crystal & space group & method & result \\
\hline
Pt$_2$OS & P$\bar{4}$m2 & HSEsol & unit cell volume (4 atoms) 59.96 Å³ \\
TiZnAl2 & P4/mmm & r²SCAN+rVV10 & unit cell volume (Z = 1) 59.76 Å³ \\